Computed values

tetragonal Ir3PtP2 (I41md)
functional: GGA-PBEsol
unit cell volume (Z = 8): 686.9 Å³
volume per atom: 14.31 Å³

C15 LaPt2 (Fd-3m)
functional: r2SCAN+rVV10
unit cell volume: 472.0 Å³
number of formula units Z: 8

AlGaAs2 (P4/mmm)
functional: GGA-PBE
volume of the unit cell: 76.57 Å³
number of atoms in the cell: 4
volume per atom: 19.14 Å³

TiSnS2Se2 (P3m1)
functional: PBE+D3(BJ)
unit cell volume (Z = 1): 130.8 Å³
volume per atom: 21.80 Å³

orthorhombic Sr2HgBi2 (Ibam)
functional: PBE+D3
unit cell volume: 723.4 Å³
number of atoms in the cell: 20

tetragonal Sr2NbZrS2O4 (I4/m)
functional: MACE-MPA-0 (machine-learned potential)
conventional cell volume (20 atoms): 337.6 Å³
volume per atom: 16.88 Å³

orthorhombic K2AgVS4 (Fddd)
functional: PBE0
unit-cell volume (64 atoms): 1730 Å³

RbScC2O6 (R-3)
functional: r²SCAN
volume of the unit cell (hexagonal axes): 407.1 Å³
number of atoms in the cell: 30

cubic CuVF3 (F-43m)
functional: r2SCAN+U
unit cell volume: 1138 Å³
number of formula units Z: 16

Y4InCu3 (Im-3m)
functional: LDA
cell volume: 335.5 Å³
number of formula units Z: 2

tetragonal ZrSc7Sn4 (I-42m)
functional: GGA-PBEsol
cell volume (24 atoms): 551.2 Å³
volume per atom: 22.97 Å³

trigonal W2B7 (P321)
functional: r²SCAN
volume of the conventional unit cell (27 atoms): 234.6 Å³